Computed values

Ba4SiBr4 (space group C2/m) / r2SCAN+rVV10 / energy above the hull (EAH): 11 meV atom⁻¹ / cohesion energy: 4.04 eV per atom / density: 4.36 g/cm³
Cs₄IrO₄ (space group C2/m, monoclinic) / r²SCAN / energy above the hull (EAH): 0.0 meV atom⁻¹ / cohesion energy: 3.70 eV per atom / density: 5.85 g/cm³ / formation enthalpy with spin-orbit coupling: -1.346 eV per atom
CdI2-type CoI₂ / r2SCAN+U+rVV10 / energy above the hull (EAH): 0.0 meV atom⁻¹ / density: 5.53 g/cm³ / formation enthalpy with spin-orbit coupling: -0.260 eV per atom [expt.: density = 5.6 g/cm³ (hexagonal, 298 K), formation enthalpy = -21 kcal/mol, or -0.304 eV/atom (CdI2 type, 298 K)]
C₈H₁₄Cl₂Cu₂N₄S₂ (space group P2₁/c, monoclinic) / r2SCAN+rVV10 / energy above the hull (EAH): 187 meV atom⁻¹ / cohesion energy: 4.29 eV per atom / density: 1.98 g/cm³
Ag₂Hg₇P₈I₆ (space group C2/m, monoclinic) / r2SCAN+rVV10 / energy above the hull (EAH): 0.0 meV atom⁻¹ / cohesion energy: 2.33 eV per atom / density: 7.31 g/cm³ / formation enthalpy with spin-orbit coupling: -0.220 eV per atom
LiNd₂HO₃ (space group Immm, orthorhombic) / r²SCAN (remark: 4f levels left out) / energy above the hull (EAH): 0.0 meV atom⁻¹ / density: 7.02 g/cm³
BaPuF₆ (space group Fm3̄m, cubic) / r²SCAN / energy above the hull (EAH): 111 meV atom⁻¹ / cohesion energy: 5.24 eV per atom / density: 3.85 g/cm³ / formation enthalpy with spin-orbit coupling: -3.936 eV per atom
AgAs₃O₈ (space group C2/m, monoclinic) / r²SCAN / energy above the hull (EAH): 39 meV atom⁻¹ / cohesion energy: 3.93 eV per atom / density: 4.83 g/cm³
weberite Na₂NiFeF₇ / r2SCAN+U / energy above the hull (EAH): 2 meV atom⁻¹ / density: 3.54 g/cm³
CmHCl₂ (space group R3m, rhombohedral) / r2SCAN+rVV10 / energy above the hull (EAH): 0.0 meV atom⁻¹ / cohesion energy: 4.28 eV per atom / density: 6.41 g/cm³ / net magnetic moment: 0.00 μB per formula unit / formation enthalpy with spin-orbit coupling: -1.983 eV per atom
Cs₃OsH₇ (space group Fmm2, orthorhombic) / r²SCAN / energy above the hull (EAH): 0.0 meV atom⁻¹ / cohesion energy: 2.74 eV per atom / density: 5.06 g/cm³ / formation enthalpy with spin-orbit coupling: -0.325 eV per atom
Rb₂Rh₃S₄ (space group Fmmm, orthorhombic) / r²SCAN / energy above the hull (EAH): 0.0 meV atom⁻¹ / cohesion energy: 4.13 eV per atom / density: 4.66 g/cm³